orthorhombic SrGeSe₂ (Pmc2₁, no. 26) by r2SCAN+rVV10 and r2SCAN → square of the largest thickness-shear coupling factor k 1.5 %, highest e31,f under substrate clamping 0.32 C/m², highest piezoelectric harvester figure of merit 0.36 GPa
tetragonal Ga₄GeSb₂Te (I-42m, no. 121), Mg incorporated on the Ga sublattice (MgGa) by DD-RSH-CAM → (0/−) acceptor level above the valence band 0.01 eV, (0/−) acceptor level below the conduction band 0.91 eV
monoclinic MgCo₄O₈ (C2/m, no. 12) by r2SCAN+U → mean Bader charge on magnesium atoms 1.77 e, mean Bader charge on cobalt atoms 1.58 e, mean Bader charge on oxygen atoms -1.01 e
orthorhombic CaIrIn₄ (Pmma, no. 51), hole carriers by HSE06 + SOC → Seebeck coefficient at 900 K and a carrier concentration of 1e+18 cm⁻³ 3 μV K⁻¹, Seebeck coefficient at 900 K and a carrier concentration of 1e+19 cm⁻³ 2 μV K⁻¹, Seebeck coefficient at 900 K and a carrier concentration of 1e+20 cm⁻³ 2 μV K⁻¹, Seebeck coefficient at 900 K and a carrier concentration of 1e+21 cm⁻³ -1 μV K⁻¹
LiSr3OsO6 (R-3c), at 300 K by r2SCAN → third- to second-order force ratio F3/F2 in percent at classical thermal displacements 17, percentage contribution of four-phonon processes to the scattering of heat-carrying phonons 12, Wigner coherence term as a percentage of total κL 14
monoclinic CuAu₂TiSe₄ (P2/m, no. 10) by r2SCAN+rVV10 → calculated smallest valence-to-conduction band separation at the same k-point 0.46 eV
orthorhombic Ba₂InGaO₅ (Imma, no. 74), Co incorporated on the Ga sublattice (CoGa) by HSE06 → (+/0) donor level above the valence band 0.14 eV, (+/0) donor level below the conduction band 2.77 eV, (0/−) acceptor level above the valence band 1.83 eV, (0/−) acceptor level below the conduction band 1.08 eV
Ag2In2SnS6 (C2/m) by r2SCAN → number of 4d electrons per silver atom in filled states 9.8, occupied Ag 4d band center relative to the valence band maximum -3.15 eV, number of 5s electrons per indium atom in filled states 0.9, occupied In 5s band center relative to the valence band maximum -6.22 eV, number of 5p electrons per indium atom in filled states 1.5, number of 5s electrons per tin atom in filled states 1.2
monoclinic KTbGeS₄ (P2₁, no. 4) by GW (G0W0 from r2SCAN) (remark: 4f levels left out) → calculated bandgap energy 4.20 eV
CdBeSe2 (Cm), holes by r2SCAN + SOC → Seebeck coefficient at 600 K and a carrier concentration of 1e+18 cm⁻³ 577 μV K⁻¹, Seebeck coefficient at 600 K and a carrier concentration of 1e+19 cm⁻³ 381 μV K⁻¹, Seebeck coefficient at 600 K and a carrier concentration of 1e+20 cm⁻³ 200 μV K⁻¹, Seebeck coefficient at 600 K and a carrier concentration of 1e+21 cm⁻³ 70 μV K⁻¹
zirconium tantalum germanium oxide glass (Zr₀.₆Ta₀.₂₃Ge₀.₁₇O₂.₁₁₅) by r2SCAN+rVV10 (remark: a learned potential made the glass) → density d 5.91 g/cm3
orthorhombic KYZnSe₃ (Cmcm, no. 63) by r2SCAN+rVV10 → Vzz(Zn) -3.68 ×10²¹ V/m², EFG asymmetry parameter η at the Zn site 0.36, Zn quadrupolar coupling constant CQ (absolute value) 10.8 MHz, highest Zn NQR frequency 3.18 MHz
Sr5Ga5Bi (P-6m2), Pb substituting for Bi, 1 in 4 by r2SCAN → average DOS within approximately ±0.4 eV of the Fermi level 0.245 states/eV per atom
orthorhombic Ti₆Zn₅Al (Cmmm, no. 65) by r2SCAN (remark: metallic, and in good metals electrons carry most of the heat) → B/G 3.51, compressional wave velocity 5.44 km s⁻¹, sound velocity vT (shear mode) 2.47 km s⁻¹, Debye sound velocity vD 2.79 km s⁻¹, Debye temp. 334 K, minimum phonon thermal conductivity 0.94 W/m-K
tetragonal SnTiO₃ (I4/m, no. 87) by WC (remark: doubtful: it includes the strain energy of another functional's geometry) → ΔHf -2.38 eV atom⁻¹
cubic Ca₃Al₂Si₃O₁₂ (Ia-3d, no. 230), Mn incorporated on the Al sublattice (MnAl) by HSE06 → (+/0) donor level above the valence band 2.14 eV, (+/0) donor level below the conduction band 4.92 eV, (0/−) acceptor level above the valence band 3.57 eV, (0/−) acceptor level below the conduction band 3.49 eV
hexagonal CsYbSe₂ (P6₃/mmc, no. 194), T = 300 K by r2SCAN+rVV10 → lattice thermal conductivity 2.7 W/m-K, isotopically pure lattice thermal conductivity 2.8 W/m-K, phonon thermal conductivity for a grain size of 100 nm 2.0 W/m-K, lattice thermal diffusivity αL 2.1 mm²/s, ρc_v 1.29 MJ/(m³ K), heat-capacity-weighted phonon–phonon linewidth in per cent of frequency 1.3
La6PdAg5 (Cmmm) by r2SCAN → cell volume per atom 27.2 Å3/atom
melilite-type Ba₂CuGe₂O₇ by HSE06 → largest sphere-integrated Cu moment magnitude 0.76 Bohr magnetons
rhombohedral CoSc₂SnO₆ (R3, no. 146) by r2SCAN+U → energy above the convex hull 44 meV/atom, ρ_calc 5.21 g/cm3, formation enthalpy with spin-orbit coupling -2.764 eV atom⁻¹
tetragonal Sc₂ZrPtO (P4/mmm, no. 123) by r2SCAN → unscreened free-electron (Drude) plasma energy 4.02 eV, minimum unscreened plasma energy over polarizations 3.62 eV, lowest bulk plasmon energy 9.42 eV, opaque-surface solar absorptance α_sol 46 %, T_vis of a 10 nm film 26 %, width of the photon-energy range with hyperbolic dispersion 0.00 eV
hexagonal BaCuSb (P-6m2, no. 187) by LDA (remark: without LO-TO splitting) → ω_max(Γ) 185 cm⁻¹
monoclinic SiAs (C2/m), Se on As's site, site 4i at 0.04 0 0.32, in the growth that favours it most by r2SCAN+rVV10 with HSE06 band edges → E_f(q = +1, EF = E_VBM) 0.15 eV, E_f(q = 0, EF = E_VBM) 1.57 eV, E_f(q = -1, EF = E_VBM) 2.34 eV
hexagonal Nb₂VN₃ (P6₃/mmc, no. 194), double counting: following, bands: r2scan, kelvin: 600 by r2SCAN+DMFT at 600 K → proportion of states on the magnetic ions at the poorer edge of the DMFT band gap, defined as 0 if the gap is absent or set by a broad band 0.00 %